| Compound | Space group | Functional | Result |
|---|---|---|---|
| trigonal Cs3Cu2HgCl9 | P-3m1 | r2SCAN+U+rVV10 | sizes of spin moments (with spin-orbit coupling, Cu) 0.26 μB; net spin moment (with spin-orbit coupling) 0.97 μB per formula unit |
| tetragonal CoRh4Ir5 | P4/mmm | r2SCAN meta-GGA | sizes of spin moments (with spin-orbit coupling, Co) 1.92 μB |